We ran r2SCAN meta-GGA on Ca<sub>2</sub>MgO<sub>3</sub> (Immm, no. 71) and found that its cell volume per atom is 12.3 Å3/atom.